Calculated properties

Task: estimate the r²SCAN+U result for NaCoF$_3$ (Cmcm, orthorhombic).
Answer: cell volume V (20 atoms) 227.8 Å³

Q: What does LDA give for Ge$_2$Sb$_2$Te$_5$ (GST) (Cm, monoclinic)?
A: The unit cell volume is 538.5 Å³ and the number of formula units Z is 2.

Task: estimate the PBE result for Ni8Zn5B4 (Cmmm).
Answer: unit cell volume 352.9 Å³, number of formula units Z 2 and volume per atom 10.38 Å³

Task: estimate the HSE06 result for HfTi3O8 (Ia-3).
Answer: unit cell volume 949.4 Å³ and number of atoms in the cell 96

Q: What does PET-MAD-S 1.6 (machine-learned potential) give for RaO (radium oxide) (P6$_3$/mmc, hexagonal)?
A: The unit cell volume is 90.44 Å³ and the number of atoms in the cell is 4.

Task: estimate the PBEsol result for ScIn$_3$Ga$_4$N$_8$ (P1, triclinic).
Answer: cell volume 210.9 Å³ and number of formula units Z 1

Q: What does WC give for ZnSe (zinc selenide) (Fm$\bar{3}$m, cubic)?
A: The volume of the conventional unit cell is 151.0 Å³ and the number of atoms in the cell is 8.

Q: What does r²SCAN give for Hf$_4$NbSn$_3$ (P$\bar{3}$1m, trigonal)?
A: The unit-cell volume is 341.1 Å³, the number of formula units Z is 2 and the volume per atom is 21.32 Å³.

Q: What does r²SCAN give for MnFeCo4GaSi (P4/mmm)?
A: The unit cell volume (8 atoms) is 88.88 Å³.

Task: estimate the r²SCAN result for Th$_2$Zr$_2$Ir (I4/mmm, tetragonal).
Answer: cell volume (Z = 2) 249.9 Å³ and volume per atom 24.99 Å³

Task: estimate the r²SCAN result for Hf$_4$NbGe$_4$ (Pnma, orthorhombic).
Answer: unit cell volume 652.0 Å³, number of atoms in the cell 36 and volume per atom 18.11 Å³

Q: What does GFN1-xTB (tight binding) give for 1T-platinum disulfide (remark: doubtful: it relaxed to a cell whose proportions differ from the given one's by over 8%)?
A: The cell volume V is 48.55 Å³ and the number of formula units Z is 1.